Computed values

According to GGA-PBEsol, Co2ZrSi2 [I4/mmm] (at 10 GPa) has a D(E) averaged from about 0.2 eV below to about 0.2 eV above E_F of 0.468 states/eV per atom, a VRH shear modulus G of 133.9 GPa, an aggregate Young's modulus Y (VRH) of 339.4 GPa, an elastic constant C11 of 383.7 GPa, an elastic constant C12 of 172.8 GPa and an elastic constant C13 of 165.4 GPa.
According to r²SCAN, AlB2-type ScB2 has a D(E) averaged from about 0.2 eV below to about 0.2 eV above E_F of 0.281 states/eV per atom, a Fermi velocity averaged over the Fermi surface of 6.307 10⁵ m/s, a ħω_p (directional average) of 5.569 eV, an intraband plasma frequency ω_p (E ∥ ab) of 5.698 eV, a Drude plasma frequency for light polarized along c of 5.303 eV and a ⟨ρλ⟩ (orientational average) of 10.63 10⁻¹⁶ Ω m².
According to r²SCAN, AlGaNAs [Pmm2] has a D(E) averaged from about 0.2 eV below to about 0.2 eV above E_F of 0.122 states/eV per atom, a ħω_p (directional average) of 2.149 eV and a ⟨ρλ⟩ (orientational average) of 52.17 10⁻¹⁶ Ω m².
At the LDA level, the Cr3B4 (100) surface [Immm] (7.3 Å film) (remark: doubtful) shows a D(E) averaged from about 0.2 eV below to about 0.2 eV above E_F of 0.771 states/eV per atom.
At the r²SCAN level, TiP-type ZrAs (+2% biaxial strain in the (0001) plane) shows a D(E) averaged from about 0.2 eV below to about 0.2 eV above E_F of 0.350 states/eV per atom, an E_strain of 9.469 meV atom⁻¹ and a mean in-plane stress σ_∥ (positive = tensile) of 3.626 GPa.
At the GGA-PBEsol level, NbWGe4 [P4/mmm] shows a D(E) averaged from about 0.2 eV below to about 0.2 eV above E_F of 0.305 states/eV per atom, a ħω_p (directional average) of 3.918 eV, an intraband plasma frequency ω_p (E ∥ ab) of 4.414 eV, a Drude plasma frequency for light polarized along c of 2.665 eV, a ⟨ρλ⟩ (orientational average) of 19.25 10⁻¹⁶ Ω m² and a ρ_0λ within the basal plane of 15.13 10⁻¹⁶ Ω m².
According to PW91, RuCu2 [I4/mmm] has a D(E) averaged from about 0.2 eV below to about 0.2 eV above E_F of 0.805 states/eV per atom and a Fermi velocity averaged over the Fermi surface of 4.235 10⁵ m/s.
At the GGA-PBE level, L12 TaCo3 [Pm-3m] (+1% uniaxial strain along [001]) shows a D(E) averaged from about 0.2 eV below to about 0.2 eV above E_F of 1.003 states/eV per atom, a Fermi velocity averaged over the Fermi surface of 2.432 10⁵ m/s, an E_strain of 0.969 meV atom⁻¹ and a uniaxial stress (tension positive) of 2.532 GPa.
According to GGA-PBE, TiZr2N3 [P-3m1] (on the lattice of HfZr2N3) has a D(E) averaged from about 0.2 eV below to about 0.2 eV above E_F of 0.377 states/eV per atom.
According to GGA-PBEsol, cubic TiH2 (at 4 GPa) has a D(E) averaged from about 0.2 eV below to about 0.2 eV above E_F of 0.548 states/eV per atom, a Fermi velocity averaged over the Fermi surface of 1.985 10⁵ m/s, a ħω_p (directional average) of 3.010 eV and a ⟨ρλ⟩ (orientational average) of 10.51 10⁻¹⁶ Ω m².
According to r²SCAN, LiPtIn2 [Fm-3m] has a D(E) averaged from about 0.2 eV below to about 0.2 eV above E_F of 0.221 states/eV per atom and a Fermi velocity averaged over the Fermi surface of 12.19 10⁵ m/s.
According to GGA-PBE, W2CSi [Pmm2] has a D(E) averaged from about 0.2 eV below to about 0.2 eV above E_F of 0.500 states/eV per atom and a Fermi velocity averaged over the Fermi surface of 3.327 10⁵ m/s.
At the WC+SOC level, B2 RuAl (at 6 GPa) shows a D(E) averaged from about 0.2 eV below to about 0.2 eV above E_F of 0.736 states/eV per atom and a Fermi velocity averaged over the Fermi surface of 5.803 10⁵ m/s.
At the LDA level, AlSb [Cmcm] shows a D(E) averaged from about 0.2 eV below to about 0.2 eV above E_F of 0.327 states/eV per atom.
According to r²SCAN, CoAl [Pm-3m] (on the lattice of IrAl) has a D(E) averaged from about 0.2 eV below to about 0.2 eV above E_F of 0.579 states/eV per atom, a Fermi velocity averaged over the Fermi surface of 4.487 10⁵ m/s, a degree of spin polarisation around E_F of 22.47 %, a max. atomic spin moment m_s of 0.638 μB, a ħω_p (directional average) of 5.246 eV and a ⟨ρλ⟩ (orientational average) of 9.450 10⁻¹⁶ Ω m².
At the vdW-DF-cx level, CaRh2P2 [I4/mmm] (on the lattice of BaRh2P2) shows a D(E) averaged from about 0.2 eV below to about 0.2 eV above E_F of 0.613 states/eV per atom.
According to GGA-PBE, D022 VAl3 [I4/mmm] (-2.4% uniaxial strain along [110]) (remark: doubtful) has a D(E) averaged from about 0.2 eV below to about 0.2 eV above E_F of 0.191 states/eV per atom.
At the LDA level, CaRh2Ge2 [I4/mmm] shows a D(E) averaged from about 0.2 eV below to about 0.2 eV above E_F of 0.312 states/eV per atom.
At the SCAN level, MoW2 [I4/mmm] (on the lattice of NbW2) shows a D(E) averaged from about 0.2 eV below to about 0.2 eV above E_F of 0.473 states/eV per atom and a Fermi velocity averaged over the Fermi surface of 7.528 10⁵ m/s.
At the AM05 level, Ta2WN3 [P-62m] shows a D(E) averaged from about 0.2 eV below to about 0.2 eV above E_F of 0.485 states/eV per atom.
According to GGA-PBEsol, hcp Zn (+2.4% uniaxial strain along [11-20]) has a D(E) averaged from about 0.2 eV below to about 0.2 eV above E_F of 0.225 states/eV per atom, a Fermi velocity averaged over the Fermi surface of 12.95 10⁵ m/s, a ħω_p (directional average) of 9.220 eV and a ⟨ρλ⟩ (orientational average) of 8.694 10⁻¹⁶ Ω m². In experiments on unstrained Zn (P63/mmc), the plasma energy is 10 eV.
At the GGA-PBEsol level, the CsCl-type HfCo (110) surface (11.1 Å film) (remark: doubtful) shows a D(E) averaged from about 0.2 eV below to about 0.2 eV above E_F of 0.771 states/eV per atom and a max. atomic spin moment m_s of 0.000 μB.
At the PBE+D3(BJ) level, a 2D form of InBiPBr (two layers, turned 180°, Bi over In) (remark: doubtful) shows a D(E) averaged from about 0.2 eV below to about 0.2 eV above E_F of 0.203 states/eV per atom.
According to LDA, PbGe2C [R3m] has a D(E) averaged from about 0.2 eV below to about 0.2 eV above E_F of 0.054 states/eV per atom.
At the GGA-PBEsol level, NbRuPtCu [P4mm] (on the lattice of NbRuPtAl) shows a D(E) averaged from about 0.2 eV below to about 0.2 eV above E_F of 0.884 states/eV per atom, a Fermi velocity averaged over the Fermi surface of 3.766 10⁵ m/s, a ħω_p (directional average) of 5.479 eV, an intraband plasma frequency ω_p (E ∥ ab) of 6.034 eV, a Drude plasma frequency for light polarized along c of 4.153 eV and a ⟨ρλ⟩ (orientational average) of 7.636 10⁻¹⁶ Ω m².
According to GGA-PBE, InCu [P4/nmm] (on the lattice of TiCu) has a D(E) averaged from about 0.2 eV below to about 0.2 eV above E_F of 0.286 states/eV per atom and a Fermi velocity averaged over the Fermi surface of 9.865 10⁵ m/s.
According to r²SCAN, hcp La [P63/mmc] (-2.25% biaxial strain in the (10-10) plane, other dimensions held) has a D(E) averaged from about 0.2 eV below to about 0.2 eV above E_F of 1.676 states/eV per atom, a ħω_p (directional average) of 5.083 eV, a ⟨ρλ⟩ (orientational average) of 9.400 10⁻¹⁶ Ω m², an E_strain of 7.306 meV atom⁻¹ and a mean in-plane stress σ_∥ (positive = tensile) of -1.475 GPa.
According to r²SCAN, NbTa2C3 [I4/mmm] (on the lattice of ZrTa2C3) has a D(E) averaged from about 0.2 eV below to about 0.2 eV above E_F of 0.284 states/eV per atom, a ħω_p (directional average) of 6.849 eV, an intraband plasma frequency ω_p (E ∥ ab) of 7.841 eV, a Drude plasma frequency for light polarized along c of 4.213 eV, a ⟨ρλ⟩ (orientational average) of 9.136 10⁻¹⁶ Ω m² and a ρ_0λ within the basal plane of 7.073 10⁻¹⁶ Ω m².
According to GGA-PBE, inverse perovskite Sc3InN has a D(E) averaged from about 0.2 eV below to about 0.2 eV above E_F of 0.466 states/eV per atom.
At the GGA-PBEsol level, NiAs-type IrSn (+1.6% biaxial strain in the (0001) plane, other dimensions held) shows a D(E) averaged from about 0.2 eV below to about 0.2 eV above E_F of 0.433 states/eV per atom, a Fermi velocity averaged over the Fermi surface of 7.296 10⁵ m/s, a ħω_p (directional average) of 6.153 eV, an intraband plasma frequency ω_p (E ∥ ab) of 6.645 eV, a Drude plasma frequency for light polarized along c of 5.025 eV and a ⟨ρλ⟩ (orientational average) of 11.09 10⁻¹⁶ Ω m².
According to GGA-PBEsol, InZnSb [P4/nmm] (on the lattice of NaZnSb) has a D(E) averaged from about 0.2 eV below to about 0.2 eV above E_F of 0.374 states/eV per atom, a ħω_p (directional average) of 6.023 eV, an intraband plasma frequency ω_p (E ∥ ab) of 6.217 eV, a Drude plasma frequency for light polarized along c of 5.615 eV, a ⟨ρλ⟩ (orientational average) of 13.32 10⁻¹⁶ Ω m² and a ρ_0λ within the basal plane of 12.55 10⁻¹⁶ Ω m².
According to GGA-PBEsol, ZrP [Fm-3m] has a D(E) averaged from about 0.2 eV below to about 0.2 eV above E_F of 0.438 states/eV per atom, a Fermi velocity averaged over the Fermi surface of 8.201 10⁵ m/s, a VRH shear modulus G of 79.93 GPa, an aggregate Young's modulus Y (VRH) of 203.1 GPa, an elastic constant C11 of 365.6 GPa and an elastic constant C12 of 38.50 GPa.